Simulation summary

formula & space group & theory & remark & result \\
\hline
Li2TlAsS4 & I-42m & HSE06 & - & volume of the conventional unit cell (Z = 2) 366.0 Å³ \\
SrAgAs & P6$_3$/mmc & PBEsol & - & unit cell volume (6 atoms) 144.8 Å³ \\
B4 magnesium oxide & - & PBEsol & - & conventional cell volume (4 atoms) 47.33 Å³ \\
AgScS$_2$ & R3m & PBE & - & unit-cell volume (hexagonal axes) 253.5 Å³; number of atoms in the cell 12 \\
Ni$_4$O$_5$ & Cmcm & LDA+U & doubtful & volume of the conventional unit cell (Z = 4) 316.4 Å³ \\
NdGeSi & Imma & r2SCAN & - & unit cell volume (Z = 4) 262.2 Å³; volume per atom 21.85 Å³ \\
TaW2Mo2 & Fmm2 & PBE & - & unit cell volume (Z = 4) 327.3 Å³; volume per atom 16.37 Å³ \\
LiNO3·H2O & P1 & vdW-DF3-opt2 & - & cell volume 80.16 Å³; number of atoms in the cell 8; volume per atom 10.02 Å³ \\
Ga$_4$TeS$_3$ & Pm & HSE06+D3 & - & unit-cell volume 195.8 Å³; number of formula units Z 1; volume per atom 24.48 Å³ \\
Sr3FeO & Pm-3m & SevenNet-l3i5 (machine-learned potential) & - & cell volume 142.0 Å³; number of atoms in the cell 5 \\
Bi$_4$SiSe$_7$ & P$\bar{3}$m1 & r²SCAN+D4 & - & unit cell volume 334.6 Å³; number of formula units Z 1 \\
CaB$_2$C$_2$ & Pnnm & OFR2 & - & volume of the unit cell 109.6 Å³; number of atoms in the cell 10 \\